Formula, Symmetry, Theory, Result
NbRu2Zn, No. 123, DFT (r2SCAN), volume of the conventional unit cell 58.20 Å³; number of atoms in the cell 4
LiAg, No. 123, PET-OMat-S (machine-learned potential), unit cell volume 32.20 Å³; number of formula units Z 1; volume per atom 16.10 Å³